At the SevenNet-l3i5 (machine-learned potential) level, Cs2Sr2PBi in P4mm (+3% biaxial strain in the (100) plane) shows a volume of 48.0 Å³ per atom.